{"formula": "CsRbO2", "sg": "Pmmn", "xc": "r²SCAN", "unit cell volume [Å³]": 195.0, "number of formula units Z": 2}